Computed values

ErHSe [#187] by r²SCAN -> nearest neighbours (Er–H) 2.18 Å, nearest neighbours (Er–Se) 2.92 Å
ordered Hf0.75Ti0.25Zn3 [#123] by r²SCAN -> nearest neighbours (Ti–Zn) 2.74 Å, nearest neighbours (Zn–Zn) 2.74 Å, nearest neighbours (Hf–Zn) 2.82 Å
RbIr(PO4)2 [R-3] by r²SCAN -> nearest neighbours (P–O) 1.48 Å, nearest neighbours (Ir–O) 1.95 Å, nearest neighbours (Rb–O) 3.00 Å
KYGeS3 [P21/m] by r2SCAN+rVV10 -> nearest neighbours (Ge–S) 2.31 Å, nearest neighbours (Y–S) 2.69 Å, nearest neighbours (K–S) 3.18 Å
NbVIr2Sn2 [Pm] by r²SCAN -> nearest neighbours (Ir–Sn) 2.61 Å, nearest neighbours (V–Ir) 2.61 Å, nearest neighbours (Nb–Ir) 2.65 Å
YPtCuSn2 [#119] by r²SCAN -> nearest neighbours (Cu–Sn) 2.60 Å, nearest neighbours (Pt–Sn) 2.60 Å, nearest neighbours (Y–Sn) 3.39 Å
Au2Zn3Ga [#26] by r²SCAN -> nearest neighbours (Au–Zn) 2.58 Å, nearest neighbours (Au–Ga) 2.68 Å
KSrPTe4 [#11] by r2SCAN+rVV10 -> nearest neighbours (P–Te) 2.45 Å, nearest neighbours (Sr–Te) 3.33 Å, nearest neighbours (K–Te) 3.56 Å